DFT (r2SCAN) run on lanthanum lutetium zirconium sulfide La2LuZr5S11 (space group Cm) finished: ρ_calc = 5.20 g/cc, energy above the lowest-energy combination of other phases = 46 meV/atom, crystal binding energy relative to isolated atoms = 5.91 eV per atom, density of states at the Fermi level = 0.37 per eV per atom
DFT (r2SCAN) run on amorphous Zr0.6Ta0.34Si0.06 alloy (remark: a learned potential made the glass) finished: density d = 9.30 g/cc
a learned potential run on amorphous Al61Si32Ti7 oxide finished: volumetric mass density = 2.700 g/cc, atomic density = 78.369 atoms/nm³, mean cationic coordination number = 4.307
r2SCAN+rVV10 run on Li2Ga2GeS6 (space group Fdd2) finished: ρ_calc = 2.95 g/cc, energy above the lowest-energy combination of other phases = 33 meV/atom, crystal binding energy relative to isolated atoms = 3.82 eV per atom
hybrid DFT (HSE06) run on ordered CuIn0.5Al0.5Se2 (space group I-4) finished: ρ_calc = 5.191 g/cc, mean nearest-neighbour distance = 2.444 Å, lattice constant a = 5.733 Å, c = 11.38 Å, average distance from Se to its 4 nearest neighbors = 2.479 Å
DFT (r2SCAN) run on Ga3As2Sb (space group P3m1) finished: ρ_calc = 5.362 g/cc, mean nearest-neighbour distance = 2.484 Å, lattice constant a = 4.124 Å, avg. NN distance at the Ga site (4 neighbors) = 2.527 Å
DFT (r2SCAN) run on Pd7Ge2Si2 (space group P3m1) finished: ρ_calc = 8.950 g/cc, mean nearest-neighbour distance = 2.462 Å, lattice constant a = 3.979 Å, c = 12.80 Å, avg. 1NN shell distance (Pd site) = 2.869 Å
DFT (r2SCAN) run on ordered In0.25Al0.75N (space group Cm) finished: ρ_calc = 4.50 g/cc, energy above the lowest-energy combination of other phases = 85 meV/atom, crystal binding energy relative to isolated atoms = 5.20 eV per atom
r2SCAN+rVV10 run on strontium cerium sulfide Sr2CeS4 (space group Pbam) finished: ρ_calc = 3.95 g/cc, energy above the lowest-energy combination of other phases = 22 meV/atom, crystal binding energy relative to isolated atoms = 5.22 eV per atom
DFT (r2SCAN) run on MgCuSiO4 (space group Imma) finished: ρ_calc = 4.443 g/cc, mean nearest-neighbour distance = 1.836 Å, lattice constant a = 5.513 Å, cell parameter along the b axis = 5.833 Å, c = 8.365 Å, average distance from Si to its 6 nearest neighbors = 1.813 Å
r2SCAN+rVV10 run on a-Ta0.58Ge0.31Al0.11O2.23 (remark: a learned potential made the glass) finished: density d = 6.21 g/cc
DFT (r2SCAN) run on intermetallic Hf2Fe7 (space group C2/m) finished: ρ_calc = 10.1 g/cc
DFT (r2SCAN) run on GdSiS3 (space group R-3) finished: ρ_calc = 3.70 g/cc, energy above the lowest-energy combination of other phases = 97 meV/atom, crystal binding energy relative to isolated atoms = 4.95 eV per atom
r2SCAN+rVV10 run on amorphous hafnium zirconium oxynitride (Zr/(Hf+Zr) = 0.47, N/(N+O) = 0.13) (remark: a learned potential made the glass) finished: density d = 7.73 g/cc
DFT (r2SCAN) run on Ba2Ti3NbAs4O2 (space group Cmmm) finished: ρ_calc = 5.69 g/cc, energy above the lowest-energy combination of other phases = 53 meV/atom, crystal binding energy relative to isolated atoms = 5.18 eV per atom, density of states at the Fermi level = 0.28 per eV per atom
r2SCAN+rVV10 run on amorphous In40Ga33Zn27 oxide (remark: a learned potential made the glass) finished: density d = 6.00 g/cc
DFT (r2SCAN) run on Co2NiGa (space group Cmcm) finished: ρ_calc = 8.99 g/cc
DFT (r2SCAN) run on Nd5GeSe4 (space group I4/m) finished: ρ_calc = 6.81 g/cc, energy above the lowest-energy combination of other phases = -1 meV/atom, density of states at the Fermi level = 0.39 per eV per atom
DFT (r2SCAN) run on NpCo2Si2 (space group I4/mmm) finished: ρ_calc = 9.27 g/cc, energy above the lowest-energy combination of other phases = -64 meV/atom, crystal binding energy relative to isolated atoms = 5.23 eV per atom, density of states at the Fermi level = 0.51 per eV per atom
r2SCAN+U run on SrLa3Co2Ti2O12 (space group C222) finished: ρ_calc = 6.27 g/cc
DFT (r2SCAN) run on gold tantalum oxide AuTaO4 (space group P2/c) finished: ρ_calc = 9.74 g/cc, energy above the lowest-energy combination of other phases = 96 meV/atom, crystal binding energy relative to isolated atoms = 5.56 eV per atom
DFT (r2SCAN) run on LiPr2Zn16 (space group R3m) finished: ρ_calc = 7.27 g/cc, energy above the lowest-energy combination of other phases = 1 meV/atom, density of states at the Fermi level = 0.31 per eV per atom
r2SCAN+rVV10 run on a-La0.43Al0.37Hf0.2O1.6 (remark: a learned potential made the glass) finished: volumetric mass density = 5.914 g/cc, elastic modulus (E) = 92.646 GPa, mean cationic coordination number ⟨CN⟩ = 5.749, mean bond distance = 2.219 Å, per-atom formation energy = -3.570 eV per atom
r2SCAN+rVV10 run on amorphous Zn39Sn33Ge28 oxide (remark: a learned potential made the glass) finished: volumetric mass density = 5.633 g/cc, elastic modulus (E) = 94.383 GPa, mean cationic coordination number ⟨CN⟩ = 4.874, mean bond distance = 1.973 Å, per-atom formation energy = -1.696 eV per atom